Simulation summary

formula	space group	system	theory	cell volume per atom [Å3/atom]
YIr3P2 (yttrium iridium phosphide)	C2/m	-	r²SCAN	15.7
Al4GeSb2Te	I-42m	-	r²SCAN+rVV10	27.8
MgPdAl intermetallic	Imma	-	r²SCAN	16.5
VWBC	Pmn21	superlattice, 1/1 stacking	PBEsol	10.2